{"compound": "LaHfAu2Ga2", "space_group": "P-6m2", "method": "r2SCAN", "states at the Fermi level [per eV per atom]": 0.47}
{"compound": "MgNiGe3", "space_group": "Cmmm", "method": "r2SCAN", "electrons per atom (filled shells, Ni 3d)": 8.9, "band centre from the Fermi level (filled shells, Ni 3d) [eV]": -2.69, "electrons per atom (filled shells, Ge 4s)": 1.5, "band centre from the Fermi level (filled shells, Ge 4s) [eV]": -9.13, "electrons per atom (filled shells, Ge 4p)": 3.0, "band centre from the Fermi level (filled shells, Ge 4p) [eV]": -3.98}
{"compound": "ZnMnAl4Se8", "space_group": "P-4", "method": "r²SCAN+rVV10", "elastic constant (C11) [GPa]": 63.5, "elastic constant (C12) [GPa]": 30.4, "elastic constant (C13) [GPa]": 36.7, "elastic constant (C33) [GPa]": 67.1, "elastic constant (C44) [GPa]": 36.2, "elastic constant (C66) [GPa]": 32.4}
{"compound": "perovskite potassium magnesium fluoride", "system": "point defect Mg_K", "method": "r²SCAN with HSE06 band edges", "zero phonon line (hole capture at charge 0) [eV]": 7.53, "relaxation energy (hole capture at charge 0) [eV]": 1.89, "mean phonon energy (hole capture at charge 0) [meV]": 40, "lower bound on the Huang Rhys factor (hole capture at charge 0)": 46.9, "classical barrier to nonradiative capture (hole capture at charge 0) [eV]": 4.20, "emission peak if radiative (hole capture at charge 0) [eV]": 5.64}
{"compound": "HfPdAu", "space_group": "Cmmm", "method": "r2SCAN", "unscreened plasma energy of free electrons [eV]": 4.00, "least unscreened plasma energy over polarisations [eV]": 3.44, "lowest plasmon [eV]": 11.42, "sunlight absorbed by an opaque piece [%]": 55, "daylight through a 10 nm film [%]": 32, "width of hyperbolic range [eV]": 0.00}
{"compound": "Mg3BN3 (magnesium boron nitride)", "space_group": "P6_3/m", "method": "r2SCAN", "hole mass (harmonic mean over directions) [m_e]": 1.889}
{"compound": "W4PdGaS8", "space_group": "F-43m", "method": "r2SCAN", "shear modulus (Hill average) [GPa]": 22.08, "Young's modulus (Hill average) [GPa]": 62.67, "elastic constant C11 [GPa]": 145.3, "elastic constant C12 [GPa]": 120.8, "elastic constant C44 [GPa]": 32.67, "Poisson's ratio (Hill average)": 0.419}
{"compound": "La2Zn2Sn3", "space_group": "Cmcm", "method": "r2SCAN", "mean Bader basin volume (La) [Å³]": 24.6, "mean Bader basin volume (Zn) [Å³]": 18.6, "mean Bader basin volume (Sn) [Å³]": 31.8}